Simulation summary

Cs5K2Fe2F11 [Cm] by r2SCAN+U -> magnetic moment per atom 0.00 μB/atom